First-principles data

| formula | space group | theory | real relative permittivity (n² − k²) at 633 nm | imaginary part of the dielectric constant at a wavelength of 633 nm |
|---|---|---|---|---|
| CaPd4Au8 | I4/mmm | r2SCAN | -3.4 | 14 |